r2SCAN meta-GGA gives rhombohedral BaMg2In4Al (R-3m) an intraband plasma frequency of 5.42 eV, a root-mean-square Fermi velocity of 9.25 ×10⁵ m/s, a ρ_0λ product of 16.8 ×10⁻¹⁶ Ω m², a minimum unscreened plasma frequency of 2.58 eV, a largest intraband plasma frequency of 6.38 eV and a resistivity–mean free path product along the best axis of 12.5 ×10⁻¹⁶ Ω m².